DFT results

[HSE06 hybrid DFT] BiSeO [I4/mmm]: volume of the unit cell = 245.7 Å³, number of formula units Z = 4
[DFT (PBEsol)] Zr₂ReRh [P4/mmm]: unit cell volume (Z = 1) = 69.08 Å³
[DFT (PBE)] Sr₂HfNbO₆ [P4/mmm]: cell volume V (Z = 1) = 138.2 Å³
[r2SCAN meta-GGA] V3Bi2 [R-3m]: unit-cell volume (hexagonal axes) = 574.0 Å³, number of atoms in the cell = 30
[HSE06 hybrid DFT] Zn₄ReN₅ [Cc]: unit-cell volume = 494.4 Å³, number of formula units Z = 4
[MACE-MPA-0 (machine-learned potential)] half-Heusler TaFeSb [F-43m]: unit-cell volume (12 atoms) = 206.0 Å³
[DFT (PBEsol)] C15 ZrV₂: unit cell volume = 381.7 Å³, number of atoms in the cell = 24, volume per atom = 15.90 Å³
[DFT (PBEsol)] AgAl [P-6m2]: volume of the unit cell (Z = 1) = 32.36 Å³
[r2SCAN meta-GGA] BaCo₂Si₂ [P2₁/c]: unit cell volume = 361.0 Å³, number of atoms in the cell = 20, volume per atom = 18.05 Å³
[r2SCAN+rVV10] CsNd2Ag3Te5 [Cmcm]: unit cell volume = 1403 Å³, number of formula units Z = 4, volume per atom = 31.89 Å³
[r2SCAN0] BaTi4O9 [Pmmn]: cell volume (28 atoms) = 342.2 Å³
[r2SCAN meta-GGA] NdIr2 [Fd-3m]: unit-cell volume (Z = 8) = 444.3 Å³